[r2SCAN+rVV10 with HSE06 band edges] iridium oxide (110) contact to single-layer germanium monosulfide (remark: the sheet didn't stay whole; this method failed a lab check: a barrier's change between two contacts, against spectra): n-type barrier height = 1.49 eV, p-type barrier height = 0.911 eV
[r2SCAN with HSE06 band edges] PdSn3–SiGe(100) interface (remark: this method failed its lab check): n-type barrier height = 0.72 eV, p-type barrier height = 0.31 eV
[r2SCAN with HSE06 band edges] palladium monosilicide–silicon(110) interface, with segregated B (remark: this method failed its lab check): n-type barrier height = 0.84 eV, p-type barrier height = 0.28 eV
[r2SCAN+rVV10 with HSE06 band edges] niobium diselenide (0001) [P63/mmc] on top of Mg4Nb2O9(0001) [P-3c1] (remark: this method failed a lab check: a barrier's change between two metals on one substrate): n-type barrier height = 4.35 eV, p-type barrier height = 0.893 eV
[r2SCAN with HSE06 band edges] La2Sb–aluminum nitride (10-10) interface (remark: this method failed its lab check): n-type barrier height = 2.29 eV, p-type barrier height = 3.32 eV
[r2SCAN+rVV10 with HSE06 band edges] Cmcm ZrSi(111) on P63/mmc BN(0001) (remark: this method failed a lab check: a barrier's change between two metals on one substrate): n-type barrier height = 2.62 eV, p-type barrier height = 2.89 eV
[r2SCAN+rVV10 with HSE06 band edges] zirconium(10-11) [P63/mmc] on top of sodium lutetium sulfide (0001) [R-3m], lattice match 2 (remark: this method failed a lab check: a barrier's change between two metals on one substrate): n-type barrier height = 0.506 eV, p-type barrier height = 2.74 eV
[r2SCAN with hybrid band edges] amorphous Be0.5Hf0.5O0.91N0.39 on monolayer MoS2 (remark: a learned potential made the glass; this method failed its lab check): electron barrier height = 2.311 eV, hole barrier height = 0.383 eV